Simulation summary

TaSrF7 (P2_1/m), hydrogen at an interstitial site, Δμ at the growth limit of lowest defect ΔH_f
functional: r2SCAN with HSE06 band edges
formation energy at the VBM for charge state +1: -3.57 eV
formation energy at the VBM for charge state 0: 3.32 eV
formation energy at the VBM for charge state -1: 8.22 eV

Ba2Cu15Zn2 (R-3m)
functional: r2SCAN
mean atoms-in-molecules (AIM) charge on Ba: 1.17 e
mean atoms-in-molecules (AIM) charge on Cu: -0.18 e
mean atoms-in-molecules (AIM) charge on Zn: 0.17 e

Sb2Se2Te (R3m)
functional: RS-DDH
calculated largest energy gap near the Fermi level: 0.563 eV
calculated electronic gap between occupied and empty levels: 0.563 eV

Mo4W5 (C2/m)
functional: PBEsol
volume: 15.5 A^3/atom